Computed values

| Compound | Symmetry | Case | Functional | Remark | First plasmon energy E_p (best-conducting or mean polarisation) [eV] |
|---|---|---|---|---|---|
| Lu2CoGa8 | P4/mmm, #123 | wavelength: 633, thickness: 10 | r2SCAN, for the best-conducting or the mean polarisation | above a zero of ε1 at 1.38 eV that is too damped to count | 14.99 |